Crystal  Space group  Functional  D(EF) [per eV per atom]
PtV5Te12  No. 8  r2SCAN+rVV10  0.45
CrAu6Ga  Fmmm  DFT (r2SCAN)  0.34
Sc5HfPd6  No. 71  DFT (r2SCAN)  0.68
Ba6Pd2PtAu  No. 146  DFT (r2SCAN)  0.65
V2Pd3Pt  No. 25  DFT (r2SCAN)  0.59
Ti2PdC  R3m  DFT (r2SCAN)  0.85
LaNb2Al4  No. 139  DFT (r2SCAN)  0.89
CoInSn4  No. 15  DFT (r2SCAN)  0.42
V5In  No. 65  DFT (r2SCAN)  0.59
La6Sb3TeSe2  No. 12  r2SCAN+rVV10  0.42
Zr8Sn  No. 139  DFT (r2SCAN)  0.99
La3ZnAl3  No. 12  DFT (r2SCAN)  0.60